Calculated properties

compound & theory & remark & work of separation [J m-2] \\
\hline
Cmcm Y$_{3}$Ge$_{4}$ (001) on a Pmc2$_{1}$ AlInN$_{2}$ (010) [wurtzite (10-10)] substrate & r2SCAN+rVV10 & this method failed a lab check: work of separation & 2.31 \\